DFT results

Calculations on BaF6Th (#225) with DFT-r2SCAN yield a lowest ω_opt(Γ) (< 0 if imaginary) of 27.56 cm^-1, a direction-averaged optical dielectric constant of 1.790, an isotropically averaged refractive index n(λ → ∞) of 1.338 and a refractive index difference ne − no of 0.000.
With r2SCAN+rVV10, we obtain for AlSb(110) (F-43m) deposited on InGaSb2(100) (P-4m2) [zincblende (110)], lattice match 2 (remark: not checked against measurements) a valence band offset (AlSb relative to InGaSb2) of -0.55 eV and a conduction band offset (AlSb relative to InGaSb2) of 0.85 eV.
With r2SCAN+rVV10, we obtain for the Co(10-10) (P63/mmc)/YB6(110) (Pm-3m) interface a work per unit area to separate the interface into two free surfaces of 3.85 J/m^2, a closest atomic contact across the interface of 2.06 Å and a work function difference (Co minus YB6) of 1.17 eV.
With PET-OMAD-S (machine-learned potential), we obtain for AuPbSnSr (#38) (1 + 1 superlattice) an E_form of -0.48 eV/atom.
With DFT-HSE06, we obtain for MgNa2SnSSe3 (Cm) (on the lattice of MgAg2SnSSe3) a calculated Eg^dir of 2.462 eV.
Calculations on ordered ZnTe0.4S0.2Se0.4 (#1) (P1 order with 39% unlike pairs) with r2SCANh (remark: doubtful: it includes the strain energy of another functional's geometry) yield a configurational energy relative to the ordered P1 structure containing 67% unlike pairs of 1.754 meV per atom.
Calculations on the BiLuO3 (100) surface (#62) (12.2 Å film) with r2SCAN+D3(BJ) yield a calculated Eg^dir of 2.825 eV.
Calculations on interstitial Ga in InGaN2 (I-42d) (in equilibrium with the phases into which the crystal would decompose) with r2SCAN with HSE06 band edges (remark: further charges may be stable) yield a formation energy at the VBM for charge state +2 of 1.99 eV, a formation energy at the VBM for charge state +1 of 3.45 eV and a formation energy at the VBM for charge state 0 of 4.93 eV.
Calculations on CoNi2Pd2 (#107) with DFT-r2SCAN yield a D(E) averaged from about 0.2 eV below to about 0.2 eV above EF of 1.153 states/eV per atom, a spin polarization around the Fermi energy of -74.02 % and a max. atomic spin moment ms of 2.075 μB.
Calculations on In3PdPt2Zn3Zr3 (#44) (at 5 GPa) with DFT-r2SCAN (remark: without LO-TO splitting) yield an ω_max(Γ) of 218 cm^-1.
With DFT-r2SCAN, we obtain for PdTaTi2 (#123) a bulk modulus B of 162 GPa.
Calculations on the AgGaSe2(101) (I-42d)/InGaO3(11-20) (P63/mmc) interface with r2SCAN+rVV10 yield a work per unit area to separate the interface into two free surfaces of 1.03 J/m^2, a closest atomic contact across the interface of 1.79 Å and an interface dipole barrier of 1.03 eV.
With DFT-r2SCAN, we obtain for AuBaS3Sc (#11) a S 3p-band center vs. VBM (occupied states) of -3.18 eV.
With r2SCAN+U shifted to the HSE06 gap, we obtain for BaF8In2Ti (#10) a calculated absorption edge offset above Eg of 0.24 eV, a photon energy hν at the 10 per micron onset of direct absorption of 3.54 eV, an α at 589 nm (direct transitions only) of 0.00 per μm and a theoretical maximum power conversion efficiency of a 0.5 μm thick solar cell from direct absorption of 9.3 %.
With DFT-HSE06, we obtain for a substitutional In impurity at the Ga site paired with a substitutional Zn impurity at the Ga site in beta-gallium(III) oxide (#12) a pair binding energy for Fermi level at the host's own trapped hole's level (energy released on pairing) of -0.06 eV, a pair binding energy for Fermi energy at mid-gap (energy released on pairing) of 0.01 eV, a pair binding energy for Fermi energy at the conduction band edge (energy released on pairing) of 0.01 eV and a pair binding energy for neutral pair from neutral constituents (energy released on pairing) of -0.03 eV.
Calculations on Fm-3m BaF2(110) on R-3m RbLaS2(10-14), fit 2 with r2SCAN+rVV10 yield a work per unit area to separate the interface into two free surfaces of 0.672 J/m^2, a closest atomic contact across the interface of 2.48 Å and an interface dipole barrier of -1.34 eV.
With DFT-r2SCAN, we obtain for La3Co2Sn3 (C2/m) a C44 of 42.7 GPa, a C55 of 14.4 GPa, a C66 of 42.9 GPa, a C15 of 5.5 GPa, a C25 of -5.2 GPa and a C35 of 2.6 GPa.
With HSE06 with spin–orbit coupling, we obtain for AlAs/Hg0.25Zn0.75Se on Ge(110) a valence band offset (AlAs relative to Hg0.25Zn0.75Se) of 0.172 eV, a calculated band gap of AlAs of 1.967 eV and a calculated band gap of Hg0.25Zn0.75Se of 1.459 eV.
With DFT-r2SCAN, we obtain for N14Sc9Ti4 (#2) an E_form of -2.02 eV/atom.
Calculations on hexagonal Bi2Ge2Te5 (#164) with r2SCAN+rVV10 yield a bulk modulus B of 35 GPa.
With DFT-r2SCAN, we obtain for Co2Mg2Si (#127) a density of states at the Fermi level of 0.73 per eV per atom.
Calculations on Ag2GaS3 (#44) with DFT-r2SCAN yield an Im ε_inter at ħω = 0.5 eV of 17, an Im ε_inter at ħω = 0.75 eV of 24, an Im ε_inter at ħω = 1 eV of 6.6, an Im ε_inter at ħω = 1.25 eV of 3.5, an Im ε_inter at ħω = 1.5 eV of 0.70 and an Im ε_inter at ħω = 2 eV of 0.74.
Calculations on Fe4Zn5 (#139) with DFT-r2SCAN yield a total magnetic moment per atom of 1.17 Bohr magnetons per atom.
With r2SCAN+rVV10, we obtain for MgZnTe2 (Pmn21) an a-axis hole mass mh,a of 0.58 m_e, a hole eff. mass (c direction) of 1.3 m_e and a mh* (∥ b) of 1.3 m_e.